Q: What does r2SCAN give for wurtzstannite CdCu2GeS4?
A: The switching barrier upper bound is 210 meV/atom, the polar well depth upper bound is 210 meV/atom and the non-polar reference's energy above the crystal is 210 meV/atom.

Q: What does r2SCAN + SOC give for Ta4MnGe (P4/mcc)?
A: The orbital moments (spins along a, Mn) is -0.043 μB.

Q: What does PBEsol+DMFT give for VMgBr6 (R-3)?
A: The largest lasting moment of a d shell in the paramagnet is 1.194 μB, the largest instantaneous moment of a d shell is 1.880 μB and the mass enhancement of the quasiparticles is 2.324.

Task: estimate the r2SCAN result for GaZn2Nb (P4/mmm).
Answer: formation energy -0.31 eV per atom

Q: What does HSE06 give for As on N's site in h-BN (P63/mmc) (remark: further charges may be stable)?
A: The zero phonon line (electron capture at charge +1) is 4.93 eV, the relaxation energy (electron capture at charge +1) is 0.58 eV, the emission peak if radiative (electron capture at charge +1) is 4.35 eV and the emission width at 300 K (electron capture at charge +1) is 0.59 eV.

Q: What does r2SCAN give for Ga3Pd4Mg (R-3m)?
A: The permittivity at 633 nm (ε1) is -6.5 and the permittivity at 633 nm (ε2) is 3.5.

Task: estimate the HSE06 + SOC result for electrons in Sn3F8 (P21/c).
Answer: highest power factor over relaxation time (with a coefficient of at least 100 microvolt per K, 300 K) 14 ×10¹⁰ W/(m K² s)

Q: What does r2SCAN give for AuSc3O (I4/mcm)?
A: The interband ε2 (0.5 eV) is 24, the interband ε2 (0.75 eV) is 21, the interband ε2 (1 eV) is 24, the interband ε2 (1.25 eV) is 18, the interband ε2 (1.5 eV) is 17 and the interband ε2 (2 eV) is 16.